DFT results

compound, space group, theory, optical reflectivity R at 450 nm [%], optical reflectivity R at 550 nm [%], optical reflectivity R at 633 nm [%], optical reflectivity R at 650 nm [%]
Hf3Pt12In, P4/mmm, r2SCAN, 60, 58, 62, 62